Simulation summary

Crystal	Symmetry	Method	Result
Mg$_{2}$Rh$_{3}$In	P4/mmm	r2SCAN	d$_{NN}$(Mg–Rh) 2.69 Å; d$_{NN}$(Rh–In) 2.74 Å
Y4Ru7Ge6	Im-3m	r2SCAN	d$_{NN}$(Ru–Ge) 2.58 Å; d$_{NN}$(Y–Ru) 2.95 Å